NaBaP (space group P$\bar{6}$2m) was studied in LAK, where its unit cell volume (Z = 3) equals 259.0 Å³ and its volume per atom equals 28.78 Å³.
LaYO3 (space group P-3m1) was studied in PET-OMAD-S (machine-learned potential) (remark: doubtful: it relaxed to a cell whose proportions differ from the given one's by over 8%), where its unit cell volume equals 151.6 Å³ and its number of formula units Z equals 2.
Within LAK, NaSrTa$_2$O$_6$ (space group Cmmm) is found to have a unit cell volume (Z = 2) of 257.6 Å³.
Within rev-vdW-DF2, MgSc$_2$Se$_4$ spinel is found to have a unit cell volume of 1411 Å³ and a number of formula units Z of 8.
In$_4$AlP$_2$Sb$_3$ (space group C2) was studied in PET-OMat-S (machine-learned potential), where its unit cell volume equals 490.7 Å³ and its number of formula units Z equals 2.
Pd$_2$GeSi (space group P2$_1$) was studied in GGA-PBEsol, where its unit cell volume equals 119.0 Å³, its number of formula units Z equals 2 and its volume per atom equals 14.88 Å³.
Within GGA-PBE, alpha-WO$_3$ (space group P4/nmm) is found to have a unit cell volume of 114.7 Å³ and a number of formula units Z of 2.
Within EAM (force field), Cu (space group Fm$\bar{3}$m) is found to have a unit cell volume of 47.24 Å³, a number of atoms in the cell of 4 and a volume per atom of 11.81 Å³.
stannite Ag$_2$ZnSnS$_4$ was studied in PET-MAD-S 1.6 (machine-learned potential), where its unit cell volume (Z = 2) equals 367.2 Å³.
Within GGA-PBE, ZrTiSi2 (space group Pmn21) is found to have a unit cell volume (8 atoms) of 130.8 Å³ and a volume per atom of 16.35 Å³.
Cs$_2$PbGeI$_6$ (space group Fm$\bar{3}$m) was studied in r²SCAN, where its unit cell volume (40 atoms) equals 1847 Å³ and its volume per atom equals 46.18 Å³.
B4 MgS was studied in GGA-PBEsol, where its unit cell volume equals 90.13 Å³ and its number of formula units Z equals 2.
W2GaC (space group R-3m) was studied in HSE12s, where its unit cell volume (hexagonal axes) equals 157.2 Å³, its number of formula units Z equals 3 and its volume per atom equals 13.10 Å³.
Within r²SCAN, Mg4(CN2)N2 (space group Pnma) is found to have a unit cell volume (Z = 4) of 400.7 Å³.
GeS$_2$ (space group P4$_1$2$_1$2) was studied in GGA-PBEsol, where its unit cell volume (12 atoms) equals 276.5 Å³.
Within GGA-PBE, InAlNAs (space group Pmm2) is found to have a unit cell volume (Z = 1) of 75.11 Å³ and a volume per atom of 18.78 Å³.
HfZr$_4$C$_4$P (space group I4/mmm) was studied in GGA-PBEsol, where its unit cell volume (20 atoms) equals 274.5 Å³ and its volume per atom equals 13.73 Å³.
Sc$_4$In$_3$N$_7$ (space group C2/m) was studied in r²SCAN+D3(BJ), where its unit cell volume (Z = 2) equals 330.0 Å³.
In$_2$MnHfTiS$_6$ (space group C2) was studied in GGA-PBEsol, where its unit cell volume equals 465.0 Å³, its number of formula units Z equals 2 and its volume per atom equals 21.14 Å³.
Within r²SCAN+rVV10, Re$_3$GeAs$_6$ (space group I4/mmm) is found to have a unit cell volume (40 atoms) of 666.0 Å³ and a volume per atom of 16.65 Å³.
MoAl$_2$ (space group Cmmm) was studied in r²SCAN, where its unit cell volume equals 180.1 Å³ and its number of formula units Z equals 4.
Within GGA-PBEsol, Y2RuPdZn (space group Imm2) is found to have a unit cell volume of 196.3 Å³ and a number of formula units Z of 2.
Cr$_3$SbS$_6$ (space group R3) was studied in r²SCAN, where its unit cell volume (hexagonal axes) equals 568.8 Å³ and its number of atoms in the cell equals 30.
LaAgOSe (space group P4/nmm) was studied in SevenNet-l3i5 (machine-learned potential), where its unit cell volume equals 163.2 Å³ and its number of formula units Z equals 2.
Within Stillinger-Weber (force field), ZnHg$_4$SeTe$_4$ (space group P1) is found to have a unit cell volume (10 atoms) of 313.5 Å³ and a volume per atom of 31.35 Å³.
Within rev-vdW-DF2, Cd$_2$Sb$_2$O$_5$ (space group P$\bar{3}$m1) is found to have a unit cell volume of 132.7 Å³ and a number of atoms in the cell of 9.
Cs$_2$SnBr$_3$I$_3$ (space group R3m) was studied in r²SCAN, where its unit cell volume (hexagonal axes) equals 1136 Å³ and its number of formula units Z equals 3.
SrCd4Mg (space group P4/mmm) was studied in HISS, where its unit cell volume equals 151.9 Å³ and its number of formula units Z equals 1.
BaSrTi$_2$O$_6$ (space group Fm$\bar{3}$m) was studied in PBE0, where its unit cell volume equals 488.0 Å³ and its number of atoms in the cell equals 40.
Within MACE-MPA-0 (machine-learned potential), PbCd2Se3 (space group Imm2) is found to have a unit cell volume (12 atoms) of 404.0 Å³ and a volume per atom of 33.67 Å³.
Within r²SCAN, YIrB4 (space group I4/mmm) is found to have a unit cell volume of 527.0 Å³, a number of atoms in the cell of 48 and a volume per atom of 10.98 Å³.
Within vdW-DF-C09, InGa$_7$P$_5$As$_3$ (space group Cm) is found to have a unit cell volume of 714.1 Å³, a number of formula units Z of 2 and a volume per atom of 22.31 Å³.